First-principles data

[optB88-vdW] KIrTe2 [P-3m1]: unit cell volume = 115.6 Å³, number of formula units Z = 1
[DFT-r2SCAN] monoclinic hafnium dioxide [P21/c]: unit-cell volume (Z = 4) = 138.4 Å³
[DFT-r2SCAN] Co3GeN [Cmcm]: volume of the unit cell (20 atoms) = 205.6 Å³, volume per atom = 10.28 Å³
[DFT-r2SCAN] Ag5Al3 [P4/mmm]: volume of the unit cell (8 atoms) = 130.6 Å³, volume per atom = 16.32 Å³
[DFT (LDA)] Ga4AsN3 [P-43m]: volume of the conventional unit cell = 108.7 Å³, number of formula units Z = 1
[DFT-PBE] chalcopyrite silver gallium diselenide: cell volume V (Z = 4) = 411.7 Å³
[DFT-PBEsol] SrZnAsH [R-3m]: unit cell volume (hexagonal axes) = 463.0 Å³, number of atoms in the cell = 24, volume per atom = 19.29 Å³
[DFT-r2SCAN] ordered Si0.5Ge0.5 [R3m]: unit cell volume (hexagonal axes, 42 atoms) = 894.6 Å³